First-principles data

AuSn (space group Fddd) was studied in DFT (PBEsol) (remark: without LO-TO splitting), where its top zone-centre optical mode equals 146 cm-1. La2MgCBi (space group P4/mmm) was studied in r2SCAN+rVV10, where its mean Bader effective charge Q$_B$ of La equals 1.42 e, its mean Bader effective charge Q$_B$ of Mg equals 1.43 e, its mean Bader effective charge Q$_B$ of C equals -2.43 e and its mean Bader effective charge Q$_B$ of Bi equals -1.84 e. dicobalt carbide (Co$_2$C) (space group Pnnm) was studied in DFT (r2SCAN), where its shear elastic modulus equals 115 GPa and its Young's modulus of elasticity equals 299 GPa. W$_2$GaP (space group P4mm) was studied in hybrid DFT (HSE06), where its calculated band gap E$_g$ equals 0.00 eV.